Calculated properties

Formula & Space group & Functional & Formation energy per atom [eV/atom] \\
\hline
zinc molybdenum technetium nitride (Zn$_{2}$MoTc$_{2}$N$_{6}$) & Cm & DFT (r2SCAN) & -0.23 \\
MgBeSi2As4 & I-4 & rMS-RPBEl & -0.25 \\